| compound | space group | functional | remark | result |
|---|---|---|---|---|
| In₃CuP₂Te₂ | #35 | DFT-r2SCAN | - | total spin moment 0.00 μB/formula unit |
| ZrZnBa₂S₅ | #2 | DFT-r2SCAN | - | net magnetic moment per formula unit 0.00 μB |
| PbSc23Se24S24 | P1 | DFT-r2SCAN | - | net magnetic moment 0.00 μB per formula unit |
| Bi₂O₂S (bismuth oxysulphide) | #58 | r2SCAN+rVV10 | - | net magnetic moment per formula unit 0.00 μB |
| LiBaP | P63/mmc | LAK | - | magnetic moment 0.00 μB per formula unit |
| Mg₂Si₂As₃P | #5 | r2SCANh | - | total magnetic moment 0.00 μB/formula unit |
| Ti₂HfN₃I₃ | #59 | r2SCAN+rVV10 | - | net moment per formula unit 0.00 μB |
| Bi₃FeRh₄La₂ | #115 | DFT-HSE06 | not the ground state | net magnetic moment 2.74 μB/formula unit |
| Rh₂Gd | #227 | PBE0 | - | net moment 6.98 μB per formula unit |
| Mo₈Ta | #139 | DFT-r2SCAN | - | magnetic moment per formula unit 0.00 μB |
| Cd₄K₁₀Si₄O₁₇ | #161 | r2SCAN+rVV10 | - | net moment 0.00 μB per formula unit |
| cubic perovskite PdCaH₃ | - | DFT-PBE | - | net magnetic moment per formula unit 0.00 μB |